First-principles data

Crystal, Functional, Result
"film of tetragonal NbAs(001) on fcc Cu(110), lattice match 4", r2SCAN+rVV10, minimum distance across the interface d_min 2.54 Å
Cmce Ga(001) on P-3m1 SnSe2(0001), r2SCAN+rVV10, minimum distance across the interface d_min 2.47 Å; interfacial dipole energy -1.10 eV
"film of orthorhombic ScGe(010) on perovskite GdScO₃(100), lattice match 3", r2SCAN+rVV10, minimum distance across the interface d_min 2.03 Å; interfacial dipole energy -0.120 eV
film of cubic CaS(100) on cubic C(100), r2SCAN+rVV10, minimum distance across the interface d_min 1.83 Å
film of TaN(112̄0) [P6̄2m] on tetragonal NaMgAs(001), r2SCAN+rVV10, minimum distance across the interface d_min 2.33 Å
Aem2 Ta3S2(010) on P3221 SiO2(10-10), r2SCAN+rVV10, minimum distance across the interface d_min 2.10 Å
"film of orthorhombic Cu₃Ge(001) on trigonal Pr₂O₂S(0001), lattice match 3", r2SCAN+rVV10, minimum distance across the interface d_min 1.93 Å; interfacial dipole energy 1.14 eV
film of fluorite-type PtIn₂(110) on orthorhombic BaAu₂P₄(001), r2SCAN+rVV10, minimum distance across the interface d_min 2.41 Å
film of cubic ZnGa₂O₄(100) on tetragonal BaHfN₂(001), r2SCAN+rVV10, minimum distance across the interface d_min 1.88 Å; interfacial dipole energy 3.40 eV
film of antifluorite Ir₂P(111) on scheelite CaWO₄(101), r2SCAN+rVV10, minimum distance across the interface d_min 2.23 Å; interfacial dipole energy 1.62 eV
film of bcc Cr(110) on cubic ZrO₂(110), r2SCAN+rVV10, minimum distance across the interface d_min 2.00 Å; interfacial dipole energy 2.53 eV
I-42d SiO2(100) on Pnma CuSbS2(100), r2SCAN+rVV10, minimum distance across the interface d_min 1.67 Å